{"formula": "monoclinic Sr₂GeS₈O₂₈", "sg": "P2₁/c", "xc": "r2SCAN", "Pugh's ratio B/G": 1.55, "speed of sound (longitudinal) [km s⁻¹]": 3.98, "transverse acoustic velocity [km s⁻¹]": 2.34, "average sound velocity [km s⁻¹]": 2.59, "Debye temperature (ΘD) [K]": 318, "minimum lattice contribution to the thermal conductivity [W m-1 K-1]": 0.81}
{"formula": "pyrochlore Sc₂Ge₂O₇", "xc": "r2SCAN", "Pugh's ratio B/G": 1.72, "speed of sound (longitudinal) [km s⁻¹]": 8.95, "transverse acoustic velocity [km s⁻¹]": 5.13, "average sound velocity [km s⁻¹]": 5.70, "Debye temperature (ΘD) [K]": 785, "minimum lattice contribution to the thermal conductivity [W m-1 K-1]": 2.3}
{"formula": "LaPdGe", "sg": "I41md", "xc": "r2SCAN", "remark": "metallic, and in good metals electrons carry most of the heat", "Pugh's ratio B/G": 3.33, "speed of sound (longitudinal) [km s⁻¹]": 4.17, "transverse acoustic velocity [km s⁻¹]": 1.93, "average sound velocity [km s⁻¹]": 2.18, "Debye temperature (ΘD) [K]": 227, "minimum lattice contribution to the thermal conductivity [W m-1 K-1]": 0.55}
{"formula": "triclinic Zr₅YO₁₂", "sg": "P1", "xc": "r2SCAN", "Pugh's ratio B/G": 2.37, "speed of sound (longitudinal) [km s⁻¹]": 7.30, "transverse acoustic velocity [km s⁻¹]": 3.79, "average sound velocity [km s⁻¹]": 4.25, "Debye temperature (ΘD) [K]": 556, "minimum lattice contribution to the thermal conductivity [W m-1 K-1]": 1.6}
{"formula": "Magnéli phase Ti₉O₁₇", "xc": "r²SCAN+U", "Pugh's ratio B/G": 2.09, "speed of sound (longitudinal) [km s⁻¹]": 8.91, "transverse acoustic velocity [km s⁻¹]": 4.82, "average sound velocity [km s⁻¹]": 5.38, "Debye temperature (ΘD) [K]": 729, "minimum lattice contribution to the thermal conductivity [W m-1 K-1]": 2.1}
{"formula": "hexagonal InIrSc", "sg": "P6̄2m", "xc": "r2SCAN", "remark": "metallic, and in good metals electrons carry most of the heat", "Pugh's ratio B/G": 2.85, "speed of sound (longitudinal) [km s⁻¹]": 4.34, "transverse acoustic velocity [km s⁻¹]": 2.12, "average sound velocity [km s⁻¹]": 2.39, "Debye temperature (ΘD) [K]": 268, "minimum lattice contribution to the thermal conductivity [W m-1 K-1]": 0.68}
{"formula": "Sr6Co4O13", "sg": "C2/m", "xc": "r²SCAN+U", "Pugh's ratio B/G": 2.09, "speed of sound (longitudinal) [km s⁻¹]": 6.03, "transverse acoustic velocity [km s⁻¹]": 3.26, "average sound velocity [km s⁻¹]": 3.64, "Debye temperature (ΘD) [K]": 460, "minimum lattice contribution to the thermal conductivity [W m-1 K-1]": 1.3}
{"formula": "tetragonal Zn₂Ni₆CN", "sg": "P4/mmm", "xc": "r2SCAN", "remark": "metallic, and in good metals electrons carry most of the heat", "Pugh's ratio B/G": 3.13, "speed of sound (longitudinal) [km s⁻¹]": 6.13, "transverse acoustic velocity [km s⁻¹]": 2.90, "average sound velocity [km s⁻¹]": 3.27, "Debye temperature (ΘD) [K]": 446, "minimum lattice contribution to the thermal conductivity [W m-1 K-1]": 1.4}
{"formula": "hexagonal CuK₄CsAs₂", "sg": "P6₃/mmc", "xc": "r²SCAN+rVV10", "Pugh's ratio B/G": 2.42, "speed of sound (longitudinal) [km s⁻¹]": 3.06, "transverse acoustic velocity [km s⁻¹]": 1.58, "average sound velocity [km s⁻¹]": 1.77, "Debye temperature (ΘD) [K]": 163, "minimum lattice contribution to the thermal conductivity [W m-1 K-1]": 0.33}
{"formula": "cubic La₃CsF₁₀", "sg": "Fm3̄m", "xc": "r2SCAN", "Pugh's ratio B/G": 2.30, "speed of sound (longitudinal) [km s⁻¹]": 4.81, "transverse acoustic velocity [km s⁻¹]": 2.52, "average sound velocity [km s⁻¹]": 2.82, "Debye temperature (ΘD) [K]": 327, "minimum lattice contribution to the thermal conductivity [W m-1 K-1]": 0.83}
{"formula": "triclinic SnIn₂Se₅", "sg": "P1", "xc": "r²SCAN+rVV10", "Pugh's ratio B/G": 1.77, "speed of sound (longitudinal) [km s⁻¹]": 2.60, "transverse acoustic velocity [km s⁻¹]": 1.48, "average sound velocity [km s⁻¹]": 1.64, "Debye temperature (ΘD) [K]": 154, "minimum lattice contribution to the thermal conductivity [W m-1 K-1]": 0.31}
{"formula": "SnTe3", "sg": "P4/mmm", "xc": "r²SCAN+rVV10", "remark": "metallic, and in good metals electrons carry most of the heat", "Pugh's ratio B/G": 3.81, "speed of sound (longitudinal) [km s⁻¹]": 3.22, "transverse acoustic velocity [km s⁻¹]": 1.42, "average sound velocity [km s⁻¹]": 1.60, "Debye temperature (ΘD) [K]": 151, "minimum lattice contribution to the thermal conductivity [W m-1 K-1]": 0.34}
{"formula": "monoclinic CoSrC", "sg": "P2₁/c", "xc": "r2SCAN", "remark": "metallic, and in good metals electrons carry most of the heat", "Pugh's ratio B/G": 2.02, "speed of sound (longitudinal) [km s⁻¹]": 5.18, "transverse acoustic velocity [km s⁻¹]": 2.83, "average sound velocity [km s⁻¹]": 3.15, "Debye temperature (ΘD) [K]": 373, "minimum lattice contribution to the thermal conductivity [W m-1 K-1]": 0.95}
{"formula": "monoclinic Au₈La₂Ca", "sg": "C2/m", "xc": "r2SCAN", "remark": "metallic, and in good metals electrons carry most of the heat", "Pugh's ratio B/G": 5.72, "speed of sound (longitudinal) [km s⁻¹]": 2.90, "transverse acoustic velocity [km s⁻¹]": 1.09, "average sound velocity [km s⁻¹]": 1.24, "Debye temperature (ΘD) [K]": 130, "minimum lattice contribution to the thermal conductivity [W m-1 K-1]": 0.35}
{"formula": "HfAg5", "sg": "C2/m", "xc": "r2SCAN", "remark": "metallic, and in good metals electrons carry most of the heat", "Pugh's ratio B/G": 3.69, "speed of sound (longitudinal) [km s⁻¹]": 3.71, "transverse acoustic velocity [km s⁻¹]": 1.65, "average sound velocity [km s⁻¹]": 1.87, "Debye temperature (ΘD) [K]": 212, "minimum lattice contribution to the thermal conductivity [W m-1 K-1]": 0.57}
{"formula": "tetragonal Ru₂CoZr₃", "sg": "P4/mmm", "xc": "r2SCAN", "remark": "metallic, and in good metals electrons carry most of the heat", "Pugh's ratio B/G": 2.14, "speed of sound (longitudinal) [km s⁻¹]": 5.64, "transverse acoustic velocity [km s⁻¹]": 3.02, "average sound velocity [km s⁻¹]": 3.38, "Debye temperature (ΘD) [K]": 390, "minimum lattice contribution to the thermal conductivity [W m-1 K-1]": 0.98}